First-principles data

compound, space group, theory, result
Hf4SnSe6Te4, "P3m1, no. 156", rev-vdW-DF2, formation enthalpy -0.9 eV atom⁻¹
Y2Cu3Al5, "Ibam, no. 72", r2SCAN, Fermi-level density of states 0.32 per eV per atom